Simulation summary

With HSE06, we obtain for Sc2AgIn [Fm-3m] a unit cell volume of 343.1 Å³ and a number of atoms in the cell of 16.
Calculations on VNb [Cmmm] with PET-OMAD-S (machine-learned potential) yield a unit cell volume (Z = 2) of 61.29 Å³.
Calculations on BaCu [R-3m] with PBEsol yield a unit cell volume (hexagonal axes) of 401.8 Å³ and a number of formula units Z of 6.
With PBEsol, we obtain for Bi2Sb2Se3Te3 [C2/m] a unit cell volume of 602.9 Å³ and a number of atoms in the cell of 20.
Calculations on Pt2CuGa [Fm-3m] with PBEsol yield a unit cell volume of 220.3 Å³ and a number of atoms in the cell of 16.
With PET-OMat-S (machine-learned potential), we obtain for CdPbSe2 [P4/mmm] a unit cell volume (Z = 1) of 108.2 Å³.
With r²SCAN+rVV10, we obtain for CdInBr3 [Pnma] a unit cell volume of 589.0 Å³ and a number of atoms in the cell of 20.
Calculations on RaZn(CO3)2 [R-3] with r2SCAN yield a unit cell volume (hexagonal axes) of 380.4 Å³, a number of formula units Z of 3 and a volume per atom of 12.68 Å³.
With LDA, we obtain for face-centered cubic Au a unit cell volume of 67.25 Å³ and a number of atoms in the cell of 4.
Calculations on MnCo7 [P4/mmm] with SevenNet-l3i5 (machine-learned potential) yield a unit cell volume (16 atoms) of 166.1 Å³.
Calculations on KAg3Te2 [C2/m] with HSEsol yield a unit cell volume (24 atoms) of 652.1 Å³.
With vdW-DF-cx, we obtain for NbCoSe2 [P-4m2] a unit cell volume (Z = 1) of 81.07 Å³.